Simulation summary

compound, space group, case, method, remark, "E_b (Fermi energy at the conduction band edge, positive if bound) [eV]"
β-Ga2O3, C2/m, Li on Ga's site next to Li on Ga's site, HSE06 hybrid DFT, Li_Ga–Li_Ga(-4) may not be converged, -1.49